Simulation summary

Task: estimate the DD-RSH-CAM result for Al2S3 in Imm2, No. 44.
Answer: calculated DD-RSH-CAM direct–fundamental gap difference Eg,dir − Eg 0.00 eV

Task: estimate the r²SCAN+U+rVV10 result for CaVCl4 in C2/m, No. 12.
Answer: net magnetization 0.50 Bohr magnetons per atom

Task: estimate the r²SCAN+U result for MnTaO4 in C2/m.
Answer: mean Bader charge on manganese atoms 1.89 e, mean Bader charge on tantalum atoms 3.00 e and mean Bader charge on oxygen atoms -1.22 e

Q: What does r²SCAN+rVV10 give for the γ′-Cu3Al(001)/hexagonal La(0001) interface?
A: The separation work is 2.67 J m-2, the shortest interatomic distance across the interface is 2.72 Å and the contact potential is 1.40 eV.